Computed values

* tetragonal Sn3AuRh4Sr2 (P-4m2): DFT-r2SCAN hyperbolic bandwidth 0.00 eV, mean imaginary dielectric constant ε₂ due to interband transitions at wavelengths of 800 to 2500 nm 39
* monoclinic Pd5Te7 (C2/m): DFT-r2SCAN hyperbolic bandwidth 0.00 eV, mean imaginary dielectric constant ε₂ due to interband transitions at wavelengths of 800 to 2500 nm 57
* orthorhombic Zr7Hf (Immm): DFT-r2SCAN hyperbolic bandwidth 0.00 eV, mean imaginary dielectric constant ε₂ due to interband transitions at wavelengths of 800 to 2500 nm 50
* Sc4HfCu5 (P4/mmm): DFT-r2SCAN hyperbolic bandwidth 0.00 eV, mean imaginary dielectric constant ε₂ due to interband transitions at wavelengths of 800 to 2500 nm 28
* Ca3Rh2Ga4 (C2/m): DFT-r2SCAN hyperbolic bandwidth 0.00 eV, mean imaginary dielectric constant ε₂ due to interband transitions at wavelengths of 800 to 2500 nm 36
* BaAu2GaGe (P4/nmm): DFT-r2SCAN hyperbolic bandwidth 0.00 eV, mean imaginary dielectric constant ε₂ due to interband transitions at wavelengths of 800 to 2500 nm 26
* Sc5PSe5 (C2/m): DFT-r2SCAN hyperbolic bandwidth 0.00 eV, mean imaginary dielectric constant ε₂ due to interband transitions at wavelengths of 800 to 2500 nm 5.3
* MgZr2Nb (C2/m): DFT-r2SCAN hyperbolic bandwidth 0.00 eV, mean imaginary dielectric constant ε₂ due to interband transitions at wavelengths of 800 to 2500 nm 53
* tetragonal GaIn2Se4 (I-42m): r²SCAN+rVV10 hyperbolic bandwidth 0.14 eV, mean imaginary dielectric constant ε₂ due to interband transitions at wavelengths of 800 to 2500 nm 0.98
* Zr3Ir2Cu (Cmmm): DFT-r2SCAN hyperbolic bandwidth 0.00 eV, mean imaginary dielectric constant ε₂ due to interband transitions at wavelengths of 800 to 2500 nm 40
* tetragonal AlZn7Y2 (P-4m2): DFT-r2SCAN hyperbolic bandwidth 0.00 eV, mean imaginary dielectric constant ε₂ due to interband transitions at wavelengths of 800 to 2500 nm 30
* monoclinic In2Zn2Y3 (C2/m): DFT-r2SCAN hyperbolic bandwidth 0.00 eV, mean imaginary dielectric constant ε₂ due to interband transitions at wavelengths of 800 to 2500 nm 39
* tetragonal Al6ZnTi (P4/mmm): DFT-r2SCAN hyperbolic bandwidth 0.00 eV, mean imaginary dielectric constant ε₂ due to interband transitions at wavelengths of 800 to 2500 nm 70